Simulation summary

PdSnF6 (#148) was studied in r²SCAN, where its volume of the unit cell (hexagonal axes, Z = 3) equals 338.4 Å³ and its volume per atom equals 14.10 Å³.
Ba5CaSi2O2 (#44) was studied in r²SCAN, where its volume of the unit cell (20 atoms) equals 581.7 Å³ and its volume per atom equals 29.08 Å³.